Rb2AgFeCl6 in C2/m by r²SCAN+rVV10 -> magnetic moment per formula unit 0.00 μB
ScMn₂KS₄ in P-3m1, trigonal by r²SCAN -> magnetic moment per formula unit 0.00 μB
RbB2F7 in P1 by r²SCAN -> magnetic moment per formula unit 0.00 μB
LuSiO₂N in P2₁, monoclinic by r²SCAN -> magnetic moment per formula unit 0.00 μB
HfCl₃ in Pmmn, orthorhombic by r²SCAN+rVV10 -> magnetic moment per formula unit 0.00 μB
Co₂CuRu₂ in Cm, monoclinic by GAM (remark: another spin order may be lower) -> magnetic moment per formula unit 4.08 μB
ScNiZnAl in F-43m by r²SCAN -> magnetic moment per formula unit 0.00 μB
VCaO₂ in R-3m, rhombohedral by MS-B86bl (remark: not the ground state) -> magnetic moment per formula unit 3.00 μB